Simulation summary

Crystal & Space group & Functional & C$_{V}$ at 50 K [J/(mol K)] & C$_{V}$ at 100 K [J/(mol K)] & C$_{V}$ at 200 K [J/(mol K)] & C$_{V}$ at 298 K [J/(mol K)] & C$_{V}$ at 600 K [J/(mol K)] & C$_{V}$ at 1000 K [J/(mol K)] & observed \\
\hline
CrCu$_{2}$InO$_{4}$ & P-3m1 & r2SCAN+U & 32.8 & 68.8 & 124.0 & 155.2 & 185.6 & 194.4 & - \\
BaMnSe$_{3}$Sr & Pnma & r2SCAN+rVV10 & 65.4 & 114.6 & 139.2 & 144.6 & 148.2 & 149.4 & - \\
AgGeO$_{6}$Te & C2/c & DFT-r2SCAN & 24.3 & 63.0 & 125.1 & 162.9 & 205.2 & 216.9 & - \\
Na2BaMg(PO4)2 & P-3 & DFT-r2SCAN & 45 & 118 & 202 & 246 & 309 & 333 & - \\
γ-Fe$_{2}$O$_{6}$W & - & r2SCAN+U & 18.9 & 60.3 & 130.5 & 168.3 & 207.0 & 217.8 & - \\
CsCl-type CsI & - & r2SCAN+rVV10 & 40.6 & 47.2 & 49.2 & 49.6 & 49.8 & 49.8 & heat capacity = 52.5 J/(mol K) (298 K) \\
CrO$_{4}$ScZn & Imma & r2SCAN+U & 11.9 & 42.0 & 99.4 & 130.9 & 161.7 & 169.4 & - \\
Mn3Sb4(N2H4)2(OH)2S8 & P-1 & r2SCAN+rVV10 & 136 & 282 & 434 & 502 & 604 & 666 & - \\
NaGeNbO5 & P21/c & DFT-r2SCAN & 24.0 & 66.4 & 120.8 & 149.6 & 182.4 & 192.8 & - \\
InO$_{6}$ReSr$_{2}$ & P2$_{1}$/c & DFT-r2SCAN & 42 & 103 & 173 & 206 & 236 & 244 & - \\
AgNO$_{5}$Te & Pbcn & DFT-r2SCAN & 48.0 & 84.8 & 120.0 & 141.6 & 175.2 & 188.8 & - \\
Zr3WN6 & Cmc21 & DFT-r2SCAN & 25 & 73 & 142 & 182 & 227 & 241 & - \\